First-principles data

[r²SCAN] CoMn2TaO6 in Ibca: density = 6.55 g/cm³, energy above competing phases = 67 meV/atom, cohesive energy = 5.82 eV/atom
[PBE] NbVS₂ in P-3m1, No. 164: density = 5.90 g/cm³, energy above competing phases = 99 meV/atom, cohesive energy = 5.55 eV/atom, states at Fermi level = 0.78 per eV per atom
[r2SCAN+U] AlMoO₃ in R32, No. 155: density = 5.60 g/cm³, energy above competing phases = 56 meV/atom
[r2SCAN+U] Cs₂MnTeO₆ in P-6m2, No. 187: density = 4.84 g/cm³, energy above competing phases = 39 meV/atom
[r²SCAN] cubic rubidium hexafluorogermanate in Fm-3m, No. 225: density = 3.86 g/cm³, energy above competing phases = -61 meV/atom, cohesive energy = 4.18 eV/atom
[PBE] TlAg₆Te₃ in P6₃, No. 173: density = 8.07 g/cm³, energy above competing phases = 17 meV/atom, cohesive energy = 2.54 eV/atom, states at Fermi level = 0.18 per eV per atom
[r²SCAN] SrPt3 in Pm-3m: density = 15.28 g/cm³, cohesive energy = 5.08 eV/atom, states at Fermi level = 1.053 per eV per atom
[r2SCAN+U] Ag₃Cu₃Mn₂O₁₀ in P-1, No. 2: density = 5.78 g/cm³, energy above competing phases = 42 meV/atom
[PBE] Mg₂PtAg in Fm-3m, No. 225: density = 8.55 g/cm³, energy above competing phases = -18 meV/atom, cohesive energy = 3.34 eV/atom, states at Fermi level = 0.32 per eV per atom
[r²SCAN] Mg₂Ga₂O₅ in Cm, No. 8: density = 4.89 g/cm³, cohesive energy = 5.02 eV/atom
[r2SCAN+rVV10] ordered BaTe₀.₅Se₁.₅ in Pc, No. 7: density = 5.09 g/cm³, cohesive energy = 4.07 eV/atom
[r2SCAN+rVV10] Cd₃As₂ (cadmium arsenide) in Pn-3m, No. 224: density = 6.33 g/cm³, energy above competing phases = 172 meV/atom, cohesive energy = 2.00 eV/atom, states at Fermi level = 0.10 per eV per atom [expt.: Cd3As2 (I41/acd): density 6.21 g/cm³ (300 K)]